First-principles data

Within r2SCAN, TaIr2Zn [I4/mmm] is found to have a shear modulus of elasticity of 113 GPa and a Young's modulus of elasticity of 298 GPa.
Ag2Mn2Fe(PO4)3 [C2, no. 5] was studied in r2SCAN+U, where its shear modulus of elasticity equals 44 GPa and its Young's modulus of elasticity equals 117 GPa.
Within r2SCAN+rVV10, C12H12N2S2 [P2_1, no. 4] is found to have a shear modulus of elasticity of 4.6 GPa, a Young's modulus of elasticity of 12.3 GPa, a Poisson's ratio of 0.33, a ρ of 1.44 g/cm^3, a bulk modulus −V(∂P/∂V) of 10.9 GPa and an AU of 1.6.
Within r2SCAN, SrIrAl [P4/nmm] is found to have a shear modulus of elasticity of 27.9 GPa, a Young's modulus of elasticity of 71.8 GPa, a Poisson's ratio of 0.29, a ρ of 7.51 g/cm^3, a bulk modulus −V(∂P/∂V) of 51.9 GPa and an AU of 1.2.
Within r2SCAN, NbPd4Cu [C2/m] is found to have a shear modulus of elasticity of 63.5 GPa, a Young's modulus of elasticity of 171 GPa, a Poisson's ratio of 0.35, a ρ of 10.9 g/cm^3, a bulk modulus −V(∂P/∂V) of 188 GPa and an AU of 1.5.
Within r2SCAN, CaYMgAl [F-43m, no. 216] is found to have a shear modulus of elasticity of 31.8 GPa, a Young's modulus of elasticity of 77.1 GPa, a Poisson's ratio of 0.21, a ρ of 2.86 g/cm^3, a bulk modulus −V(∂P/∂V) of 45.1 GPa and an AU of 1.6.
V9Cu [Cmmm, no. 65] was studied in r2SCAN, where its shear modulus of elasticity equals 24.2 GPa, its Young's modulus of elasticity equals 69.6 GPa, its Poisson's ratio equals 0.44, its ρ equals 6.63 g/cm^3, its bulk modulus −V(∂P/∂V) equals 189 GPa and its AU equals 28.
Within r2SCAN, scheelite zirconium germanate is found to have a shear modulus of elasticity of 98 GPa and a Young's modulus of elasticity of 256 GPa.
Within r2SCAN, VCrRhIr [Pmmm, no. 47] is found to have a shear modulus of elasticity of 124 GPa, a Young's modulus of elasticity of 317 GPa, a Poisson's ratio of 0.28, a ρ of 12.2 g/cm^3, a bulk modulus −V(∂P/∂V) of 241 GPa and an AU of 0.47.
CaTiTeO6 [P312, no. 149] was studied in r2SCAN+rVV10, where its shear modulus of elasticity equals 56 GPa and its Young's modulus of elasticity equals 144 GPa.
12H-Na2Ba6Ru2V2O17 was studied in r2SCAN, where its shear modulus of elasticity equals 40.1 GPa, its Young's modulus of elasticity equals 103 GPa, its Poisson's ratio equals 0.28, its ρ equals 5.46 g/cm^3, its bulk modulus −V(∂P/∂V) equals 79.3 GPa and its AU equals 0.17.
Within r2SCAN, Mn2Pd7Sn3 [I4/mmm, no. 139] is found to have a shear modulus of elasticity of 32 GPa and a Young's modulus of elasticity of 89 GPa.
MgAg2Sn [P4/mmm, no. 123] was studied in r2SCAN, where its shear modulus of elasticity equals 23.3 GPa, its Young's modulus of elasticity equals 63.5 GPa, its Poisson's ratio equals 0.36, its ρ equals 7.67 g/cm^3, its bulk modulus −V(∂P/∂V) equals 75.0 GPa and its AU equals 0.06.
Within r2SCAN, CaBi2RhO6 [P2_1/c, no. 14] is found to have a shear modulus of elasticity of 50.3 GPa, a Young's modulus of elasticity of 124 GPa, a Poisson's ratio of 0.23, a ρ of 7.96 g/cm^3, a bulk modulus −V(∂P/∂V) of 74.4 GPa and an AU of 0.22.
Ba3Sr2Ag2 [C2/m, no. 12] was studied in r2SCAN, where its shear modulus of elasticity equals 7.1 GPa, its Young's modulus of elasticity equals 18.0 GPa, its Poisson's ratio equals 0.27, its ρ equals 4.17 g/cm^3, its bulk modulus −V(∂P/∂V) equals 12.3 GPa and its AU equals 0.84.
Os2Ir3Ga2Al7 [P-4n2, no. 118] was studied in r2SCAN, where its shear modulus of elasticity equals 93 GPa and its Young's modulus of elasticity equals 240 GPa.
Within r2SCAN, LaSc3Zn2 [P4/mmm] is found to have a shear modulus of elasticity of 39.9 GPa, a Young's modulus of elasticity of 97.0 GPa, a Poisson's ratio of 0.22, a ρ of 5.00 g/cm^3, a bulk modulus −V(∂P/∂V) of 56.9 GPa and an AU of 0.51.
Within r2SCAN, YB2C [Pbam, no. 55] is found to have a shear modulus of elasticity of 148 GPa, a Young's modulus of elasticity of 350 GPa, a Poisson's ratio of 0.18, a ρ of 4.73 g/cm^3, a bulk modulus −V(∂P/∂V) of 179 GPa and an AU of 0.30.
Within r2SCAN, Mn2PdS4 [Fd-3m, no. 227] is found to have a shear modulus of elasticity of 26.8 GPa, a Young's modulus of elasticity of 72.3 GPa, a Poisson's ratio of 0.35, a ρ of 4.60 g/cm^3, a bulk modulus −V(∂P/∂V) of 81.1 GPa and an AU of 0.19.
Be2Te7Cl6 [Pnnm] was studied in r2SCAN+rVV10, where its shear modulus of elasticity equals 8.3 GPa, its Young's modulus of elasticity equals 22.1 GPa, its Poisson's ratio equals 0.33, its ρ equals 4.24 g/cm^3, its bulk modulus −V(∂P/∂V) equals 21.3 GPa and its AU equals 1.0.
ScSnF5 [Immm, no. 71] was studied in r2SCAN, where its shear modulus of elasticity equals 21.6 GPa, its Young's modulus of elasticity equals 58.6 GPa, its Poisson's ratio equals 0.36, its ρ equals 3.55 g/cm^3, its bulk modulus −V(∂P/∂V) equals 65.7 GPa and its AU equals 13.
Within r2SCAN, Ag3Au2Zn2 [Immm] is found to have a shear modulus of elasticity of 26.5 GPa, a Young's modulus of elasticity of 73.6 GPa, a Poisson's ratio of 0.39, a ρ of 12.1 g/cm^3, a bulk modulus −V(∂P/∂V) of 109 GPa and an AU of 1.1.
Li2SeO3 [P-1, no. 2] was studied in r2SCAN+rVV10, where its shear modulus of elasticity equals 22.7 GPa, its Young's modulus of elasticity equals 54.9 GPa, its Poisson's ratio equals 0.21, its ρ equals 3.25 g/cm^3, its bulk modulus −V(∂P/∂V) equals 24.8 GPa and its AU equals 1.9.
Pt3CuAg2 [P-3m1, no. 164] was studied in r2SCAN, where its shear modulus of elasticity equals 63.8 GPa, its Young's modulus of elasticity equals 172 GPa, its Poisson's ratio equals 0.35, its ρ equals 15.7 g/cm^3, its bulk modulus −V(∂P/∂V) equals 190 GPa and its AU equals 1.3.